Calculated properties

According to PBEsol, Cs2SBr3I3 (space group R3m) has a volume of the unit cell (hexagonal axes) of 982.8 Å³ and a number of formula units Z of 3.